First-principles data

Within r²SCAN, Ta3WMo4 in P4/mmm, tetragonal is found to have a states at Fermi level with spin-orbit coupling of 0.49 per eV per atom.
Ta6RuGa in Pm-3, cubic was studied in r²SCAN, where its states at Fermi level with spin-orbit coupling equals 0.63 per eV per atom.
Pd6GeBi in P4/mmm, tetragonal was studied in r²SCAN, where its states at Fermi level with spin-orbit coupling equals 0.43 per eV per atom.
Mg2Pd2Au3 in C2/m, monoclinic was studied in r²SCAN, where its states at Fermi level with spin-orbit coupling equals 0.31 per eV per atom.
Eu2Pt3Si5 in Ibam was studied in r²SCAN, where its states at Fermi level with spin-orbit coupling equals 0.56 per eV per atom.
Within r²SCAN, K6SnF12 in R-3, rhombohedral is found to have a states at Fermi level with spin-orbit coupling of 0.68 per eV per atom.
Within r²SCAN, Ba2AuZn4Ge3 in P-4m2, tetragonal is found to have a states at Fermi level with spin-orbit coupling of 0.35 per eV per atom.
Sr2NiRhSn4 in Amm2 was studied in r²SCAN, where its states at Fermi level with spin-orbit coupling equals 0.40 per eV per atom.
InSnTe3 in C2/m, monoclinic was studied in r²SCAN+rVV10, where its states at Fermi level with spin-orbit coupling equals 0.29 per eV per atom.
Rh2AuZn3 in Cmmm was studied in r²SCAN, where its states at Fermi level with spin-orbit coupling equals 0.17 per eV per atom.
PtCuZn3Sn2 in P63/mmc, hexagonal was studied in r²SCAN, where its states at Fermi level with spin-orbit coupling equals 0.24 per eV per atom.
Within r²SCAN, Au4Ge in P4/nbm, tetragonal is found to have a states at Fermi level with spin-orbit coupling of 0.23 per eV per atom.